- bronze-phase TiO2, V_O, lattice site 4i, frac. coords [0.13, 0, 0.5]: r2SCAN with HSE06 band edges (remark: further charges may be stable) no. of unpaired electrons for defect charge +2 0.00, no. of unpaired electrons for defect charge +1 1
- Ge3SeS2 (space group P21/m), vanadium atom occupying a germanium lattice site, 2e site (0.26, 0.25, 0.49): r2SCAN+rVV10 with HSE06 band edges (remark: further charges may be stable) no. of unpaired electrons for defect charge 0 3, no. of unpaired electrons for defect charge -2 3
- Cu2TiSe3 (space group C2/m), Fe_Cu, lattice site 4i, frac. coords [0.04, 0, 0.16]: r2SCAN with HSE06 band edges no. of unpaired electrons for defect charge 0 3, no. of unpaired electrons for defect charge -1 2
- CaAl2Te4 (space group P4/nbm), Te_Al, Wyckoff position 2d (0.75, 0.25, 0.5): r2SCAN+rVV10 with HSE06 band edges no. of unpaired electrons for defect charge +1 0.00, no. of unpaired electrons for defect charge 0 1, no. of unpaired electrons for defect charge -1 0.00, no. of unpaired electrons for defect charge -3 0.00
- columbite-type MgV2O6 (space group Pbcn), F on O's site, site 8d at 0.1 0.4 0.05: r2SCAN with HSE06 band edges (remark: further charges may be stable) no. of unpaired electrons for defect charge +1 0.00, no. of unpaired electrons for defect charge 0 1
- Ra2In2O5 (space group Ima2), Ra_In, Wyckoff position 4b at (0.25, 0.56, 0.02): r2SCAN with HSE06 band edges (remark: further charges may be stable) no. of unpaired electrons for defect charge 0 1, no. of unpaired electrons for defect charge -1 0.00
- wurtz-stannite Ag2CdSiS4, V_Cd: r2SCAN with HSE06 band edges (remark: further charges may be stable) no. of unpaired electrons for defect charge 0 0.00, no. of unpaired electrons for defect charge -1 1, no. of unpaired electrons for defect charge -2 0.00
- Na4GeO4 (space group P-1), Sb on Ge's site: r2SCAN with HSE06 band edges no. of unpaired electrons for defect charge +1 0.00, no. of unpaired electrons for defect charge 0 1, no. of unpaired electrons for defect charge -1 0.00
- Sr6SnO8 (space group Fm-3m), Sr_Sn: r2SCAN with HSE06 band edges no. of unpaired electrons for defect charge 0 2, no. of unpaired electrons for defect charge -1 1, no. of unpaired electrons for defect charge -2 0.00
- high-temperature clinoenstatite (MgSiO3), V_Mg, 4e site (0, 0.74, 0.25): r2SCAN with HSE06 band edges no. of unpaired electrons for defect charge -1 1, no. of unpaired electrons for defect charge -2 0.00
- GaAlO3 (space group R32), V_Al: r2SCAN with HSE06 band edges no. of unpaired electrons for defect charge -2 1, no. of unpaired electrons for defect charge -3 0.00
- pirquitasite (Ag2ZnSnS4) (space group I-4), V_Zn: r2SCAN with HSE06 band edges no. of unpaired electrons for defect charge 0 0.00, no. of unpaired electrons for defect charge -1 1, no. of unpaired electrons for defect charge -2 0.00
- wurtzite MgSe, Mg_i: r2SCAN+rVV10 with HSE06 band edges (remark: further charges may be stable) no. of unpaired electrons for defect charge +2 0.00, no. of unpaired electrons for defect charge +1 1
- Mg2HgCdSe4 (space group I-42m), Li_Mg: r2SCAN+rVV10 with HSE06 band edges no. of unpaired electrons for defect charge +1 0.00, no. of unpaired electrons for defect charge 0 1, no. of unpaired electrons for defect charge -1 0.00
- CaGa2Se4 (space group I422), Mg on Ga's site: r2SCAN+rVV10 with HSE06 band edges (remark: further charges may be stable) no. of unpaired electrons for defect charge 0 1, no. of unpaired electrons for defect charge -1 0.00
- CuAu-ordered GaAlAs2 (space group P-4m2), As_i: r2SCAN with HSE06 band edges no. of unpaired electrons for defect charge +3 0.00, no. of unpaired electrons for defect charge +1 0.00, no. of unpaired electrons for defect charge 0 1, no. of unpaired electrons for defect charge -1 0.00
- SnGeO4 (space group I41md), Ge_Sn: r2SCAN with HSE06 band edges no. of unpaired electrons for defect charge +1 1, no. of unpaired electrons for defect charge 0 0.00
- ZnBe3Te4 (space group P-43m), Te on Zn's site: r2SCAN with HSE06 band edges no. of unpaired electrons for defect charge +2 0.00, no. of unpaired electrons for defect charge +1 1, no. of unpaired electrons for defect charge 0 0.00, no. of unpaired electrons for defect charge -1 1, no. of unpaired electrons for defect charge -2 0.00
- spinel ZnIn2O4, Li_Zn: r2SCAN with HSE06 band edges (remark: further charges may be stable) no. of unpaired electrons for defect charge 0 1, no. of unpaired electrons for defect charge -1 0.00
- CaBi2O4 (space group C2/m), N on O's site, site 4i at 0.18 0 0.32: r2SCAN with HSE06 band edges no. of unpaired electrons for defect charge +3 2, no. of unpaired electrons for defect charge +1 0.00, no. of unpaired electrons for defect charge 0 1, no. of unpaired electrons for defect charge -1 0.00
- monoclinic Ga2O3, Ni_Ga, lattice site 4i, frac. coords [0.34, 0, 0.19]: r2SCAN with HSE06 band edges no. of unpaired electrons for defect charge +1 0.00, no. of unpaired electrons for defect charge 0 1, no. of unpaired electrons for defect charge -1 2
- InGa2As3 (space group Cc), As_In: r2SCAN+rVV10 with HSE06 band edges no. of unpaired electrons for defect charge +2 0.00, no. of unpaired electrons for defect charge +1 1, no. of unpaired electrons for defect charge 0 0.00
- Rb2(OH)Br (space group P21/m), Br vacancy: r2SCAN+rVV10 with HSE06 band edges no. of unpaired electrons for defect charge +1 0.00, no. of unpaired electrons for defect charge 0 1
- spinel ZnAl2S4, Fe_Zn: r2SCAN with HSE06 band edges no. of unpaired electrons for defect charge +1 5, no. of unpaired electrons for defect charge 0 4, no. of unpaired electrons for defect charge -1 3
- YAG (Y3Al5O12) (space group Ia-3d), Ta on Y's site: r2SCAN with HSE06 band edges no. of unpaired electrons for defect charge +2 0.00, no. of unpaired electrons for defect charge +1 1, no. of unpaired electrons for defect charge 0 2, no. of unpaired electrons for defect charge -1 1
- Sr6SeS5 (space group C2/m), N_Se: r2SCAN+rVV10 with HSE06 band edges no. of unpaired electrons for defect charge +1 2, no. of unpaired electrons for defect charge 0 1, no. of unpaired electrons for defect charge -1 0.00
- Bi2Mo3O12 (space group P21/c), Mo_Bi, 4e site (0.09, 0.13, 0.42): r2SCAN with HSE06 band edges (remark: further charges may be stable) no. of unpaired electrons for defect charge +3 0.00, no. of unpaired electrons for defect charge +2 1, no. of unpaired electrons for defect charge +1 2, no. of unpaired electrons for defect charge -1 2, no. of unpaired electrons for defect charge -2 1
- tetragonal SrSnO3 (space group I4/mcm), N_O, Wyck. 4a, frac. coords. 0 0 0.25: r2SCAN with HSE06 band edges no. of unpaired electrons for defect charge +3 2, no. of unpaired electrons for defect charge +2 1, no. of unpaired electrons for defect charge +1 2, no. of unpaired electrons for defect charge 0 1, no. of unpaired electrons for defect charge -1 0.00
- chalcopyrite-type ZnSnP2, P_Sn: r2SCAN with HSE06 band edges no. of unpaired electrons for defect charge +1 0.00, no. of unpaired electrons for defect charge 0 1, no. of unpaired electrons for defect charge -1 0.00
- Rb2YScTe4 (space group P2/m), V_Te, Wyck. 2n, x/a = 0.28, y/b = 0.5, z/c = 0.31: r2SCAN+rVV10 with HSE06 band edges (remark: further charges may be stable) no. of unpaired electrons for defect charge +2 0.00, no. of unpaired electrons for defect charge +1 1
- wurtzite-stannite Cu2HgSiS4, V_Si: r2SCAN with HSE06 band edges no. of unpaired electrons for defect charge +2 0.00, no. of unpaired electrons for defect charge 0 0.00, no. of unpaired electrons for defect charge -2 2
- SrAl2Sb2O7 (space group R32), Li_Sr: r2SCAN with HSE06 band edges (remark: further charges may be stable) no. of unpaired electrons for defect charge 0 1, no. of unpaired electrons for defect charge -1 0.00